DFT results

r²SCAN gives hexagonal Ca3LaGa8 (space group P6/mmm, no. 191) a unit-cell volume (Z = 1) of 278.0 Å³.
r2SCAN+rVV10 predicts that tetragonal NbTe4 (space group P4/mcc, no. 124) has a conventional cell volume of 296.1 Å³ and a number of formula units Z of 2.
LAK predicts that tetragonal YNiLiSi2 (space group I-4m2, no. 119) has a unit cell volume (10 atoms) of 158.5 Å³.
HSEsol gives monoclinic Ba2B6O9(OH)4 (space group P2_1, no. 4) a unit-cell volume of 483.0 Å³ and a number of formula units Z of 2.
PET-OMat-S (machine-learned potential) predicts that monoclinic Sr4Ir2NiPtGa8 (space group Cm, no. 8) has a unit-cell volume (32 atoms) of 690.4 Å³.
PET-OMat-S (machine-learned potential) gives rhombohedral Zn2AlCr3S8 (space group R-3m, no. 166) a unit cell volume (hexagonal axes, 42 atoms) of 759.9 Å³ and a volume per atom of 18.09 Å³.
LDA predicts that cubic MgZnSe2 (space group Fd-3m, no. 227) has a cell volume V of 1221 Å³ and a number of formula units Z of 16.
PET-OMat-S (machine-learned potential) gives orthorhombic Fe2Co3PtNi2 (space group Cmmm, no. 65) a conventional cell volume (16 atoms) of 187.6 Å³ and a volume per atom of 11.73 Å³.